Calculated properties

With PET-OMAD-S (machine-learned potential), we obtain for the Ti₂GaSi₃ (010) surface (Amm2, orthorhombic) (3.6 Å thick film) a surface energy σ of 2.07 J/m2.